{"compound": "C12H8CdI2N2", "space_group": "C2/c", "method": "r2SCAN+rVV10", "electron effective mass m_n* (density of states) [m₀]": 2.6, "CB effective density of states at room temperature [cm^-3]": 1.1e+20, "E_CB2 − E_CB1 [eV]": 0.19, "hole eff. mass [m₀]": 3.2, "m_dh* [m₀]": 7.0, "VB effective density of states at room temperature [cm^-3]": 4.7e+20}
{"compound": "Fm-3m TiN(100) on Fm-3m VN(100)", "method": "r2SCAN+rVV10", "work of separation [J m-2]": 3.04, "shortest nearest-neighbour distance across the interface [Å]": 2.03, "interfacial contact potential [eV]": -0.97}
{"compound": "ScYPTe", "space_group": "R3m", "method": "DFT-r2SCAN", "average Bader volume of Y [Å³]": 16.7, "average Bader volume of Sc [Å³]": 11.5, "average Bader volume of P [Å³]": 30.1, "average Bader volume of Te [Å³]": 37.5}
{"compound": "Zr2LiN3 (001)", "space_group": "Cmcm", "method": "the study of adsorption in HSE06+D4 (starting from r2SCAN's structures)", "remark": "at this coverage", "ΔE_ads of H (HSE06-D4) [eV]": -0.25}
{"compound": "TaNiCuAl", "space_group": "F-43m", "method": "DFT (LDA)", "remark": "without LO-TO splitting", "ω_max(Γ) [1/cm]": 294}
{"compound": "CaAs2S4", "space_group": "P1", "method": "r2SCAN+rVV10 shifted to the HSE06 gap", "index of refraction at 15° to the b-axis for a wavelength of 589 nm": 2.74, "RI at 589 nm (close to the ab-plane normal)": 3.22, "refractive index at 589 nm for light polarized at 14° to a": 3.69}
{"compound": "KRbS", "space_group": "Pnma", "method": "DFT-r2SCAN", "r2SCAN gap without SOC [eV]": 2.97}
{"compound": "Pt2PdSrGe2", "space_group": "P-3m1", "method": "DFT-HSE06", "calculated bandgap energy [eV]": 0.0}
{"compound": "HgMgCa2Sb4", "space_group": "I-4m2", "system": "on the lattice of Ca2MgHgAs4", "method": "DFT-r2SCAN", "avg. NN distance r_NN [Å]": 2.912, "average first-shell bond length around the Sb site [Å]": 2.967}
{"compound": "NbTa2B2", "space_group": "Cmmm", "method": "G₀W₀@r2SCAN", "τ_e at 2 eV (G₀W₀) [fs]": 10.5, "electron inelastic mean free path λ at 2 eV in the G0W0 approximation [nm]": 7.8, "electron inelastic mean free path λ at 5 eV in the G0W0 approximation [nm]": 1.2, "hot-hole lifetime at 2 eV (G0W0) [fs]": 5.6, "G0W0 hole inelastic mean free path at 2 eV [nm]": 1.8}
{"compound": "MnMg4Te4Se (210)", "space_group": "I-4", "system": "top layer Mg, then Mg2MnTe4Se, from the bulk band edges", "method": "DFT-HSE06", "surface IP [eV]": 6.3}
{"compound": "ordered Hg0.5Zn0.5Se", "space_group": "Pmc21", "system": "on the lattice of HgCdSe2", "method": "PET-OMat-S (machine-learned potential)", "remark": "without LO-TO splitting", "ω_max(Γ) [1/cm]": 164}
{"compound": "CuSrSb", "space_group": "P-6m2", "method": "r2SCAN+rVV10", "V/N [Å3/atom]": 26}
{"compound": "Mn3Na2O7", "space_group": "P-1", "method": "r2SCAN+U", "B_0 [GPa]": 92}
{"compound": "CoMn", "space_group": "Imma", "method": "r2SCAN + spin-orbit coupling", "magnetic anisotropy constant K [MJ/m³]": 0.47, "magnetocrystalline anisotropy energy [meV per magnetic atom]": 0.036, "μ₀H_a [T]": 0.48, "dimensionless magnetic hardness (κ)": 0.31, "upper limit of the energy product [kJ/m³]": 760, "spin magnetization [T]": 2.48}
{"compound": "AgGaSe2 (101) (I-42d)/SiB3 (100) (Imma) interface", "method": "r2SCAN+rVV10", "work of separation [J m-2]": 2.38, "shortest nearest-neighbour distance across the interface [Å]": 2.02, "interface dipole [eV]": -0.08}
{"compound": "CrHfSb4", "space_group": "Cm", "method": "DFT-r2SCAN", "second-order elastic constant C46 [GPa]": 5.5}
{"compound": "LaFe2SnO6", "space_group": "P1", "method": "r2SCAN+U", "second-order elastic constant C44 [GPa]": 45.8, "second-order elastic constant C55 [GPa]": 53.2, "second-order elastic constant C66 [GPa]": 68.9, "second-order elastic constant C14 [GPa]": 2.6, "second-order elastic constant C15 [GPa]": 14.7, "second-order elastic constant C16 [GPa]": 4.5}
{"compound": "NiCs3O3", "space_group": "P-1", "system": "temperature: 300", "method": "Boltzmann equation in r2SCAN+U", "mean fractional linewidth ⟨Γ/ω⟩ at room temperature from the r2SCAN+U phonon Boltzmann equation [%]": 6.14, "relative contribution of phonon coherences to the lattice thermal conductivity at room temperature (BTE, r2SCAN+U) [%]": 26.68}
{"compound": "Zr3NpN6", "space_group": "R-3", "method": "DFT-r2SCAN", "magnetic moment [Bohr magnetons per atom]": 0.0}
{"compound": "Al3PtCa3", "space_group": "C2/m", "method": "DFT-r2SCAN", "average Bader volume of Ca [Å³]": 15.8, "average Bader volume of Pt [Å³]": 40.3, "average Bader volume of Al [Å³]": 28.7}
{"compound": "Al3CoHf3Ge2", "space_group": "P-62m", "method": "DFT-r2SCAN", "D(E_F) [per eV per atom]": 0.37}
{"compound": "Ca2B6O11", "space_group": "P21/c", "system": "(010) surface, ending in O over Ca, O and BO", "method": "DFT-r2SCAN", "surface energy per unit area [J m-2]": 0.9}
{"compound": "ordered Ga0.5Al0.5Bi", "space_group": "I-42d", "method": "RPBE", "remark": "relaxed again to a volume 9% larger than its try's", "nitrogen adsorption energy calculated with the RPBE functional [eV]": 0.73}
{"compound": "GaIn3P3Sb", "space_group": "R3m", "method": "DFT-HSE06", "E_form [eV per atom]": -0.3}
{"compound": "Ca2CoCuO4", "space_group": "Cmmm", "method": "DFT-PBEsol", "calculated bandgap energy [eV]": 0.0}
{"compound": "non-crystalline Ga0.63Zn0.32Sn0.05O1.36", "method": "r2SCAN+rVV10", "remark": "a learned potential made the glass", "minimum thermal conductivity at room temperature (Cahill-Pohl model) [W m-1 K-1]": 0.98, "high-temperature k_min from the Cahill model [W m-1 K-1]": 1.1, "v_L [km/s]": 5.17, "shear wave speed [km/s]": 2.70}
{"compound": "Rb3Sc2TiSe6", "space_group": "C2/m", "method": "r2SCAN+rVV10", "calculated bandgap energy [eV]": 0.4}
{"compound": "Ag2GeTe4", "space_group": "I-42m", "method": "r2SCAN+rVV10", "worst-axis ρ_0λ [×10⁻¹⁶ Ω m²]": 24.1}
{"compound": "Ga2AgY", "space_group": "Cmcm", "method": "DFT-r2SCAN", "abs. cross section per particle volume (small sphere in water, 400–700 nm) [μm²/μm³]": 14, "abs. cross section per particle volume (small sphere in water, 700–1350 nm) [μm²/μm³]": 4.8}
{"compound": "PtLaSr2O6", "space_group": "Fm-3m", "method": "DFT-r2SCAN", "magnetic moment on the platinum atom [μB]": 0.37, "magnetic moment on the oxygen atom [μB]": 0.08}
{"compound": "IrSbSe", "space_group": "Pmn21", "method": "BEEF-vdW", "E_form [eV per atom]": -0.4}